Simulation summary

* tetragonal Ca-Pd-Ga compound Ca3Pd5Ga2 (space group No. 127): r²SCAN states at the Fermi level 0.31 per eV per atom
* monoclinic Mg-Ag-Ga compound Mg4Ag5Ga2 (space group No. 10): r²SCAN states at the Fermi level 0.26 per eV per atom
* monoclinic Rh4GeSb3 (space group No. 6): r²SCAN states at the Fermi level 0.38 per eV per atom
* hexagonal Ca-Au-Zn compound Ca2Au7Zn12 (space group No. 174): r²SCAN states at the Fermi level 0.34 per eV per atom